Q: What does r2SCAN+rVV10 give for Fm-3m ZrC(100) on F-43m ScPtSb(110)?
A: The shortest distance across the interface is 2.30 Å and the interface dipole is 0.16 eV.